First-principles data

When AlLuCO (R-3m) is calculated with HSE06, the volume of the unit cell (hexagonal axes, 24 atoms) is 305.9 Å³ and the volume per atom is 12.75 Å³.
When titanium carbide (Ti2C) (P-3m1) is calculated with r²SCAN, the volume of the unit cell (Z = 1) is 39.84 Å³.
We ran rev-vdW-DF2 on Pt4SSe7 (P3m1) and found that its volume of the unit cell is 242.9 Å³, its number of formula units Z is 1 and its volume per atom is 20.24 Å³.
We ran PET-OMAD-S (machine-learned potential) on B2 RuZr (Pm-3m) and found that its volume of the unit cell (Z = 1) is 33.68 Å³ and its volume per atom is 16.84 Å³.
When Sn4GeS4Se6 (Cm) is calculated with PET-MAD-S 1.6+D3(BJ) (machine-learned potential), the volume of the unit cell (30 atoms) is 725.9 Å³ and the volume per atom is 24.20 Å³.
We ran HSE06 on strontium indium tantalum oxide (Sr2InTaO6) (Fm-3m) and found that its volume of the unit cell (40 atoms) is 544.4 Å³.
When yttrium vanadium oxide (YVO4) (I41/amd) is calculated with rev-vdW-DF2, the volume of the unit cell (Z = 4) is 320.9 Å³ and the volume per atom is 13.37 Å³.
We ran rVV10 on the Ti-W-Co compound Ti4WCo3 (P4/mmm) and found that its volume of the unit cell (Z = 1) is 112.5 Å³.
We ran r²SCAN on TaRbB2O6 (Pmn21) and found that its volume of the unit cell (Z = 2) is 279.8 Å³.
We ran r²SCAN on the Tb-Mg-Ir compound Tb4MgIr (F-43m) and found that its volume of the unit cell is 2593 Å³ and its number of formula units Z is 16.
When the Pu-Rh compound PuRh3 (Pm-3m) is calculated with HSE12s, the volume of the unit cell (Z = 1) is 62.98 Å³ and the volume per atom is 15.75 Å³.
We ran r²SCAN on lanthanum nickel germanide (LaNiGe2) (Cmcm) and found that its volume of the unit cell (16 atoms) is 309.3 Å³ and its volume per atom is 19.33 Å³.
When the Ti-Ag-Al compound TiAgAl (P63/mmc) is calculated with optB88-vdW, the volume of the unit cell (Z = 2) is 99.86 Å³ and the volume per atom is 16.64 Å³.
We ran PET-OMat-S (machine-learned potential) on B5Al2Sb7 (I-4m2) and found that its volume of the unit cell (28 atoms) is 598.6 Å³ and its volume per atom is 21.38 Å³.
When Pt4Te3S (I-42m) is calculated with LDA, the volume of the unit cell (16 atoms) is 378.0 Å³.
We ran r²SCAN on BiSF (P63/mmc) and found that its volume of the unit cell (12 atoms) is 260.4 Å³.
We ran PET-OMat-S (machine-learned potential) on Cd3Zn2Te5 (R3m) and found that its volume of the unit cell (hexagonal axes) is 1008 Å³, its number of formula units Z is 3 and its volume per atom is 33.60 Å³.
When FeNi2 (I4/mmm) is calculated with PET-OMat-S (machine-learned potential), the volume of the unit cell is 66.20 Å³, the number of formula units Z is 2 and the volume per atom is 11.03 Å³.
When zirconium vanadium nitride (ZrVN) (P3m1) is calculated with MACE-MPA-0 (machine-learned potential), the volume of the unit cell (3 atoms) is 39.93 Å³.
When tantalum cobalt nickel silicide (Ta2Co3NiSi6) (R3m) is calculated with r²SCAN, the volume of the unit cell (hexagonal axes, 36 atoms) is 497.0 Å³.
We ran r²SCAN on AcTeBr (Pmmn) and found that its volume of the unit cell is 263.3 Å³, its number of formula units Z is 2 and its volume per atom is 43.88 Å³.
We ran r2SCAN+rVV10 on LiMgPdSn-type AlCrVHf and found that its volume of the unit cell (Z = 4) is 260.3 Å³ and its volume per atom is 16.27 Å³.
When C15 Ir2Ca is calculated with PBEsol, the volume of the unit cell is 419.4 Å³, the number of formula units Z is 8 and the volume per atom is 17.48 Å³.
When HfOHCl (Pmm2) is calculated with BLYP, the volume of the unit cell is 61.65 Å³, the number of formula units Z is 1 and the volume per atom is 15.41 Å³.
When tin bismuth oxide (SnBi3O7) (C2221) is calculated with MACE-MPA-0 (machine-learned potential), the volume of the unit cell is 665.6 Å³ and the number of formula units Z is 4.
We ran r²SCAN on rubidium sodium lead fluoride (RbNa2PbF8) (P2/m) and found that its volume of the unit cell is 201.7 Å³, its number of formula units Z is 1 and its volume per atom is 16.81 Å³.
We ran r²SCAN on Sn2CdMgP2As2 (P1) and found that its volume of the unit cell is 212.6 Å³ and its number of atoms in the cell is 8.
We ran r2SCAN+SOC on ZnLaSn (I4/mmm) and found that its volume of the unit cell is 317.5 Å³ and its number of formula units Z is 4.
When Ag2Tl2TeS4 (C2/m) is calculated with r²SCAN, the volume of the unit cell (Z = 2) is 432.5 Å³.
We ran LDA on HfTi2N (Cmmm) and found that its volume of the unit cell is 112.4 Å³ and its number of atoms in the cell is 8.
When lanthanum rhenium silicide (LaRe4Si2) (Cmmm) is calculated with r²SCAN, the volume of the unit cell (14 atoms) is 244.4 Å³.
We ran PET-OMAD-S+D3(BJ) (machine-learned potential) on magnesium lutetium hafnium oxide (MgLu2HfO6) (R-3) and found that its volume of the unit cell (hexagonal axes) is 370.1 Å³, its number of formula units Z is 3 and its volume per atom is 12.34 Å³.